Simulation summary

At the r2SCAN meta-GGA level, Ra3SnO4 [Pmn21] shows a net magnetic moment of 0.00 μB/formula unit.

According to r²SCAN+rVV10, Hg8Cd7IrTe8Se8 [#1] has a total spin moment per formula unit of 1.00 μB.

According to r²SCAN+rVV10, Ta3Pd6Hg2 [Immm] has a magnetic moment of 0.00 μB per formula unit.

At the DFT (PBEsol) level, ScMnPb [#129] (remark: another spin order may be lower) shows a net moment of 2.34 μB per formula unit.

At the r2SCAN meta-GGA level, ThZnGa2 [#63] shows a net magnetic moment of 0.00 μB/formula unit.

According to r2SCAN meta-GGA, Sm3InS6 [Cmc21] (remark: 4f moments left out) has a total spin moment of 0.00 μB/formula unit.

At the r2SCAN meta-GGA level, TiPtAs [Pnma] shows a magnetic moment of 0.95 μB per formula unit.

At the PBE0 level, rhombohedral Al4C3 [R-3m] shows a magnetic moment of 0.00 μB/formula unit.